thortveitite-type magnesium pyroarsenate
functional: r²SCAN
unit-cell volume: 259.8 Å³
number of atoms in the cell: 22

Ir3Ag2Cu2 in I4mm
functional: GGA-PBEsol
conventional cell volume: 197.2 Å³
number of atoms in the cell: 14
volume per atom: 14.09 Å³